Computed values

niobium tin antimonide (Nb6SnSb) in Pm-3, #200 | r2SCAN meta-GGA | number of electrons in occupied 5s states per Sb atom: 1.3 | mean energy of the filled antimony 5s states measured from the Fermi level: -10.54 eV | number of electrons in occupied 5p states per Sb atom: 3.3 | mean energy of the filled antimony 5p states measured from the Fermi level: -4.11 eV
InSr2SbS5 in Cmc2_1, #36 | r2SCAN+rVV10 | number of electrons in occupied 3p states per S atom: 4.9 | occupied S 3p band centre relative to the VBM: -2.61 eV